First-principles data

B6 Cd1 Hf1 O18 Sr6 (R$\bar{3}$), 600 K by DFT (r2SCAN) -> cubic anharmonic force as a percentage of the harmonic force at classical thermal displacements 20, percent of heat-carrying phonon scattering due to four-phonon processes 19, 100 × κ$_{C}$/(κ$_{P}$ + κ$_{C}$) 53
Ag2Cr2RhS6 (C2/m), at 300 K by DFT (r2SCAN) -> cubic anharmonic force as a percentage of the harmonic force at classical thermal displacements 18, percent of heat-carrying phonon scattering due to four-phonon processes 16, 100 × κ$_{C}$/(κ$_{P}$ + κ$_{C}$) 3
orthorhombic NaTaO$_{3}$ (Pnma), 300 K by DFT (r2SCAN) -> cubic anharmonic force as a percentage of the harmonic force at classical thermal displacements 14, percent of heat-carrying phonon scattering due to four-phonon processes 14, 100 × κ$_{C}$/(κ$_{P}$ + κ$_{C}$) 17
Ba6TeS5 (C2/m), at 600 K by r2SCAN+rVV10 -> cubic anharmonic force as a percentage of the harmonic force at classical thermal displacements 28, percent of heat-carrying phonon scattering due to four-phonon processes 11
O8 Sc1 Si2 Ta1 (I$\bar{4}$m2), 300 K by DFT (r2SCAN) -> cubic anharmonic force as a percentage of the harmonic force at classical thermal displacements 12, percent of heat-carrying phonon scattering due to four-phonon processes 3, 100 × κ$_{C}$/(κ$_{P}$ + κ$_{C}$) 2
ordered Ga$_{1.75}$Al$_{0.25}$O$_{3}$ (P$\bar{1}$), 600 K by DFT (r2SCAN) -> cubic anharmonic force as a percentage of the harmonic force at classical thermal displacements 20, percent of heat-carrying phonon scattering due to four-phonon processes 7
Ba4 Na1 O12 Ru3 (P6$_{3}$mc), 300 K by DFT (r2SCAN) -> cubic anharmonic force as a percentage of the harmonic force at classical thermal displacements 17, percent of heat-carrying phonon scattering due to four-phonon processes 9, 100 × κ$_{C}$/(κ$_{P}$ + κ$_{C}$) 16
Al1 B1 Li2 O4 (P2$_{1}$/c), 300 K by DFT (r2SCAN) -> cubic anharmonic force as a percentage of the harmonic force at classical thermal displacements 15, percent of heat-carrying phonon scattering due to four-phonon processes 11, 100 × κ$_{C}$/(κ$_{P}$ + κ$_{C}$) 8
ordered Mg$_{0.5}$Hg$_{0.5}$Se (P$\bar{4}$m2), 300 K by r2SCAN+rVV10 -> cubic anharmonic force as a percentage of the harmonic force at classical thermal displacements 25, percent of heat-carrying phonon scattering due to four-phonon processes 37, 100 × κ$_{C}$/(κ$_{P}$ + κ$_{C}$) 8
Cd1 Ir1 O6 Sr3 (R$\bar{3}$c), 300 K by DFT (r2SCAN) -> cubic anharmonic force as a percentage of the harmonic force at classical thermal displacements 15, percent of heat-carrying phonon scattering due to four-phonon processes 5, 100 × κ$_{C}$/(κ$_{P}$ + κ$_{C}$) 10
In1 Si1 Te3 (P$\bar{3}$1m), 300 K by r2SCAN+rVV10 -> cubic anharmonic force as a percentage of the harmonic force at classical thermal displacements 18, percent of heat-carrying phonon scattering due to four-phonon processes 7, 100 × κ$_{C}$/(κ$_{P}$ + κ$_{C}$) 5
Ba2 Ir1 O6 Yb1 (Fm$\bar{3}$m), 300 K by DFT (r2SCAN) -> cubic anharmonic force as a percentage of the harmonic force at classical thermal displacements 15, percent of heat-carrying phonon scattering due to four-phonon processes 16, 100 × κ$_{C}$/(κ$_{P}$ + κ$_{C}$) 4
N2 Nd4 Te3 (Pnma), 600 K by r2SCAN+rVV10 -> cubic anharmonic force as a percentage of the harmonic force at classical thermal displacements 22, percent of heat-carrying phonon scattering due to four-phonon processes 9, 100 × κ$_{C}$/(κ$_{P}$ + κ$_{C}$) 34
Eu1 P1 Se3 (P2$_{1}$/c), 600 K by r2SCAN+rVV10 -> cubic anharmonic force as a percentage of the harmonic force at classical thermal displacements 27, percent of heat-carrying phonon scattering due to four-phonon processes 12, 100 × κ$_{C}$/(κ$_{P}$ + κ$_{C}$) 24
n = 3 Ruddlesden-Popper Ca$_{4}$Ti$_{3}$O$_{10}$, 300 K by DFT (r2SCAN) -> cubic anharmonic force as a percentage of the harmonic force at classical thermal displacements 14, percent of heat-carrying phonon scattering due to four-phonon processes 15, 100 × κ$_{C}$/(κ$_{P}$ + κ$_{C}$) 53
Ca3 N3 Nb1 (Cmcm), 600 K by DFT (r2SCAN) -> cubic anharmonic force as a percentage of the harmonic force at classical thermal displacements 21, percent of heat-carrying phonon scattering due to four-phonon processes 18, 100 × κ$_{C}$/(κ$_{P}$ + κ$_{C}$) 15